Computed values

ScMgAl (P63/mmc); DFT (r2SCAN); resistivity–mean free path product along the worst axis: 31.6 ×10⁻¹⁶ Ω m²
Dy2Zn17 (No. 166); DFT (r2SCAN); resistivity–mean free path product along the worst axis: 20.0 ×10⁻¹⁶ Ω m²
Ni12IrCu3 (No. 123); DFT (r2SCAN); resistivity–mean free path product along the worst axis: 16.8 ×10⁻¹⁶ Ω m²; transport spin polarization: 43 %
Co4Al5Si (C2/m); DFT (r2SCAN); resistivity–mean free path product along the worst axis: 16.7 ×10⁻¹⁶ Ω m²